First-principles data

When Al$_8$Cu$_3$Co (C2, no. 5) is calculated with MACE-MPA-0 (machine-learned potential), the unit cell volume (Z = 2) is 349.5 Å³ and the volume per atom is 14.56 Å³.
When InCoIrSc (F$\bar{4}$3m, no. 216) is calculated with GAM, the unit-cell volume (Z = 4) is 260.7 Å³ and the volume per atom is 16.29 Å³.
We ran r2SCAN+rVV10 on LuNbO$_4$ (lutetium orthoniobate) (C2/m, no. 12) and found that its conventional cell volume (24 atoms) is 352.2 Å³.
We ran r2SCAN on Be$_7$BAs$_3$ (Amm2, no. 38) and found that its volume of the conventional unit cell is 266.0 Å³ and its number of formula units Z is 2.
We ran PET-OMat-S (machine-learned potential) on AlZn$_2$Rh (I$\bar{4}$m2, no. 119) and found that its unit-cell volume (Z = 2) is 112.7 Å³ and its volume per atom is 14.09 Å³.
When SrRaO$_2$ (R$\bar{3}$m, no. 166) is calculated with r2SCAN, the unit cell volume (hexagonal axes, Z = 3) is 242.0 Å³.
When AlRu$_5$Ti$_4$ (P4/mmm, no. 123) is calculated with PBEsol, the cell volume (10 atoms) is 139.7 Å³ and the volume per atom is 13.97 Å³.
We ran HSE03 on marcasite iron disulphide (Pnnm, no. 58) and found that its unit-cell volume (6 atoms) is 81.40 Å³.
We ran r2SCAN on In$_2$IrCa$_5$ (I4/mcm, no. 140) and found that its unit cell volume (32 atoms) is 932.2 Å³.
We ran r2SCAN+rVV10 on TlGeS3 (P-31m) and found that its volume of the unit cell (10 atoms) is 233.6 Å³.
We ran r2SCAN+rVV10 on Y6BiS4 (Cmcm) and found that its volume of the unit cell is 1029 Å³ and its number of formula units Z is 4.
We ran r2SCAN on Hf$_6$CN$_5$ (C2/m, no. 12) and found that its conventional cell volume (Z = 2) is 279.5 Å³.
When GaIn$_3$P$_4$ (P$\bar{4}$3m, no. 215) is calculated with PBE, the conventional cell volume is 199.6 Å³ and the number of formula units Z is 1.
We ran r2SCANh on SrB$_6$ (strontium boride) (Pm$\bar{3}$m, no. 221) and found that its cell volume V is 73.29 Å³, its number of atoms in the cell is 7 and its volume per atom is 10.47 Å³.
We ran r2SCAN on Cu$_2$AgO$_4$ (C2/m, no. 12) and found that its cell volume V is 304.1 Å³ and its number of formula units Z is 4.
When TaZrSi$_2$ (P2$_1$/m, no. 11) is calculated with HISS, the cell volume is 128.3 Å³, the number of formula units Z is 2 and the volume per atom is 16.04 Å³.
When Mn$_3$K$_4$F$_{12}$ (P2/m, no. 10) is calculated with r2SCAN+U, the volume of the conventional unit cell (Z = 1) is 278.5 Å³.
When SiH$_4$ (silicon tetrahydride) (I$\bar{4}$3m, no. 217) is calculated with rev-vdW-DF2 (remark: doubtful: two programs disagree under rev-vdW-DF2), the unit-cell volume is 131.8 Å³ and the number of formula units Z is 2.
We ran PBE on CoTbSi$_2$ (Cmcm, no. 63) and found that its volume of the conventional unit cell is 262.1 Å³ and its number of atoms in the cell is 16.
When CdSrGe$_2$O$_6$ (C2/m, no. 12) is calculated with r2SCAN, the cell volume (20 atoms) is 277.2 Å³.
We ran r2SCAN+rVV10 on MnBiO$_5$ (C2/c, no. 15) and found that its volume of the unit cell (Z = 4) is 398.4 Å³.
When VHfTaC$_2$ (R3m, no. 160) is calculated with MACE-MPA-0 (machine-learned potential), the volume of the unit cell (hexagonal axes, Z = 3) is 188.4 Å³.
We ran PET-MAD-S 1.6 (machine-learned potential) on W$_2$Sr$_3$O$_9$ (R$\bar{3}$c, no. 167) and found that its cell volume V (hexagonal axes, Z = 6) is 1117 Å³.
We ran PBE+D3(BJ) on Al$_2$PbSiO$_6$ (P$\bar{3}$m1, no. 164) and found that its conventional cell volume (Z = 1) is 115.5 Å³.